Computed values

1. In2GeTe (space group I-42d): r2SCAN volume 32.7 Å³ per atom
2. Cu₂MgRh₄S₈ (space group R3̄m): r2SCAN distance to the next valence band 0.05 eV
3. KCdCrCl₆ (space group P3̄1c): r2SCAN+U+rVV10 shifted to the HSE06 gap refractive index at 589 nm (across c) 1.80, refractive index at 589 nm (along c) 1.77
4. FeTi₂Si₂ (space group C2/m), (010) slab, 5.6 Å slab: PBEsol work function 4.41 eV
5. Sc₂TiO₅ (space group Cmc2₁): r2SCAN refractive indices for light polarised (along a) 2.103, refractive indices for light polarised (along b) 2.112, refractive indices for light polarised (along c) 2.075
6. ZnMoTeO6 (space group P21212): r2SCAN+rVV10 shear modulus 34 GPa, Young's modulus 88 GPa
7. Ba₆GaI₅ (space group C2/m): r2SCAN+rVV10 nearest neighbours (Ba–Ga) 3.25 Å, nearest neighbours (Ba–I) 3.51 Å
8. Sc₂MnPd (space group P4/mmm): r2SCAN resistivity times mean free path along worst axis 12.1 ×10⁻¹⁶ Ω m², spin polarisation of current 55 %
9. UNbO₅ (space group Pbcm), element: O: harmonic phonons (r2SCAN, with PBEsol+U's Born charges) lowest optical phonon at Γ (negative if imaginary) by r2SCAN 50 cm⁻¹, highest phonon at Γ without the LO shift by r2SCAN 858 cm⁻¹, lowest phonon among the waves that double the cell (negative if imaginary) by r2SCAN 29 cm⁻¹, most imaginary phonon (negative, or 0 if there is none) by r2SCAN 0 cm⁻¹, top of the phonon spectrum by r2SCAN 961 cm⁻¹, mean phonon frequency by r2SCAN 335 cm⁻¹
10. CeScNi₂Bi₂ (space group P4̄m2), in the LaCeNi₂Bi₂ lattice: PBEsol net moment 0.15 μB per atom
11. β-germanium nitride (space group P6₃/m), O replacing N, on the 2c lattice site with fractional coordinates 1/3, 2/3, 0.25: DD-RSH-CAM transition level above valence band (+1/-1) 3.74 eV, transition level below conduction band (+1/-1) 0.69 eV
12. Sc4CSeS2 (space group P2/m): r2SCAN volume 17.2 Å³ per atom
13. AgInₓAl₁₋ₓO₂ (x = 0.367) (space group R3̄m), random alloy: r2SCAN energy of formation -1.79 eV per atom
14. zircon-type ytterbium phosphate, at T = 600 K: r2SCAN lattice thermal conductivity 6.1 W/(m K), isotopically pure lattice thermal conductivity 6.1 W/(m K), lattice thermal conductivity in 100 nm grains 4.4 W/(m K), lattice thermal diffusivity 2.0 mm²/s, isochoric heat capacity 3.11 MJ/(m³ K), heat capacity weighted anharmonic linewidth percent of frequency 2.8
15. Ca₄Au₃Ge (space group I4/mmm): r2SCAN electrons per atom (filled shells, Au 5d) 9.9, band centre from the Fermi level (filled shells, Au 5d) -4.56 eV, electrons per atom (filled shells, Ge 4s) 1.7, band centre from the Fermi level (filled shells, Ge 4s) -7.87 eV, electrons per atom (filled shells, Ge 4p) 4.1, band centre from the Fermi level (filled shells, Ge 4p) -1.43 eV
16. α-chromia: rev-vdW-DF2 (remark: in its own antiferromagnetic order) net moment 0.00 μB per atom
17. Mg₄SnGe (space group R3̄m), electrons: r2SCAN + spin-orbit coupling (remark: The undoped crystal's own electrons and holes change the coefficient by 10 μV/K or more up to 10¹⁹ per cm³ at 300 K, up to 10¹⁹ at 600 K and up to 10²⁰ at 900 K, and the second set's often at heavier doping and lower temperature too. Those values hang on the gap, and on giving electrons and holes the same relaxation time. r2SCAN usually makes a gap too narrow. HSE06 gives these bands a gap of 0.13 eV) Seebeck coefficient at 600 K (doping 1e+18 per cm³) -68 μV/K, Seebeck coefficient at 600 K (doping 1e+19 per cm³) -136 μV/K, Seebeck coefficient at 600 K (doping 1e+20 per cm³) -182 μV/K, Seebeck coefficient at 600 K (doping 1e+21 per cm³) -83 μV/K
18. Ba₂YScS₅ (space group Cmc2₁), at T = 300 K: r2SCAN+rVV10 lattice thermal conductivity within one 100 nm grain (a) 2.4 W/(m K), lattice thermal conductivity within one 100 nm grain (b) 1.4 W/(m K), lattice thermal conductivity within one 100 nm grain (c) 1.0 W/(m K)
19. GeV₄Se₄S₄ (space group F4̄3m): r2SCAN (remark: has imaginary modes) most imaginary phonon frequency -140 cm-1, highest phonon frequency 328 cm-1
20. Ni₃Ga₂Sb₄ (space group P2₁/m): r2SCAN+rVV10 energy of formation -0.23 eV per atom
21. amorphous Zr₂₅.₂Al₅Ta₃.₄O₆₆.₄: r2SCAN+rVV10 (remark: a learned potential made the glass) electronic dielectric constant 4.42, static dielectric constant 20.9
22. TiCu₃Ga₄ (space group P4/mmm): PBEsol (remark: without LO-TO splitting) top optical phonon 261 cm⁻¹
23. nadorite (PbSbO₂Cl): r2SCAN highest zone-centre vibration of the computed cell 578.7 cm⁻¹
24. Ti3Mo3Si4 (space group Amm2): r2SCAN density 6.188 g/cm³, mean distance to the nearest neighbour 2.472 Å, lattice constant a 3.429 Å, lattice constant b 9.287 Å, lattice constant c 9.165 Å, mean distance from the Mo site to its first shell of neighbours 2.565 Å
25. K₂ZnH₄ (potassium tetrahydridozincate) (space group Pnma): r2SCAN elastic constant (C44) 13.1 GPa, elastic constant (C55) 13.9 GPa, elastic constant (C66) 14.0 GPa
26. chalcopyrite BeSiAs2 (space group I-42d): G0W0 from r2SCAN (with r2SCAN's spin-orbit coupling added) calculated least direct gap by G0W0 with spin-orbit coupling 1.86 eV, calculated excess of the least direct gap over the band gap by G0W0 with spin-orbit coupling 0.04 eV
27. C₁₂H₁₆B₂CaO₆ (space group P1̄): r2SCAN+rVV10 elastic constant (C45) 0.7 GPa, elastic constant (C46) 0.6 GPa, elastic constant (C56) -1.8 GPa
28. Cr₂TiO₄ (space group C2/c): HISS calculated widest gap near the Fermi level 4.032 eV, calculated gap between filled and empty levels 4.032 eV, largest spin moment on one atom 3.214 μB
29. amorphous B₂₄Al₁₆O₆₀: r2SCAN (remark: a learned potential made the glass) static dielectric constant 5.288
30. W₄MoN₅ (space group P6̄m2), -1.5% (112̄0) biaxial strain: r2SCAN volume 10.0 Å³ per atom
31. Tl₂GeSe₃ (space group P1̄): r2SCAN+rVV10 vibrational free energy (50 K) 17 meV/atom, vibrational free energy (100 K) 6 meV/atom, vibrational free energy (200 K) -29 meV/atom, vibrational free energy (298 K) -75 meV/atom, vibrational free energy (600 K) -262 meV/atom, vibrational free energy (1000 K) -569 meV/atom
32. HfMnPt₂ (space group P4/mmm): r2SCAN reflectance (450 nm) 51 %, reflectance (550 nm) 51 %, reflectance (633 nm) 54 %, reflectance (650 nm) 54 %